Computed values

| Formula | Space group | Case | Functional | Result |
|---|---|---|---|---|
| Al2CS | P-4m2 | - | PBEsol on HSE06 bands + SOC | spherically averaged electron mobility μn (300 K) 818.2 cm2/V·s; basal-plane electron mobility at 300 K 814.9 cm2/V·s; c-axis electron mobility at 300 K 824.7 cm2/V·s; μh (300 K, directional average) 173.3 cm2/V·s; in-plane (ab) hole mobility at 300 K 115.3 cm2/V·s; hole mobility parallel to c at T = 300 K 289.2 cm2/V·s |
| chalcopyrite MgSiN2 | - | +1% biaxial strain in the (001) plane | PBEsol on HSE06 bands + SOC | spherically averaged electron mobility μn (300 K) 255.2 cm2/V·s; μn (∥ strain plane, avg., 300 K) 262.9 cm2/V·s; out-of-plane electron mobility at 300 K under in-plane strain 239.7 cm2/V·s |